DFT results

We ran HSE06 with spin–orbit coupling on conduction electrons in ordered MgSe₀.₂S₀.₈ [I4/mmm, #139] and found that its Seebeck coefficient at 900 K and a carrier concentration of 1e+18 cm⁻³ is -588 μV/K, its Seebeck coefficient at 900 K and a carrier concentration of 1e+19 cm⁻³ is -391 μV/K, its Seebeck coefficient at 900 K and a carrier concentration of 1e+20 cm⁻³ is -202 μV/K and its Seebeck coefficient at 900 K and a carrier concentration of 1e+21 cm⁻³ is -66 μV/K.
When palladium titanium oxide (Pd₂TiO₄) [P2/m, #10] is calculated with HSEsol, the calculated min. direct gap is 1.10 eV, the calculated E_g (with SOC) is 1.10 eV, the ρ_calc is 6.92 g/cm3 and the decomposition energy (negative if stable) is 54 meV per atom.
We ran r2SCAN on intermetallic Y₅NiIn₂ [Pbam, #55] and found that its nearest-neighbour bond length d(Y–Ni) is 2.70 angstrom and its nearest-neighbour bond length d(Y–In) is 3.17 angstrom.
We ran r2SCAN on Ti6Os5Cd [P4/mmm] and found that its lowest principal value of ρ_e-ph at 300 K from the r2SCAN functional is 20.04 μΩ cm, its resistivity anisotropy ρ_max/ρ_min (r2SCAN) is 5.81, its phonon-limited resistivity at 77 K from the Ziman formula (r2SCAN) is 3.62 μΩ cm, its temperature coefficient of resistivity (TCR) due to electron-phonon scattering at 300 K, calculated with r2SCAN is 0.378 % per K, its Drude relaxation time at 300 K (r2SCAN) is 23.6 fs and its r2SCAN plasma frequency is 2.74 eV.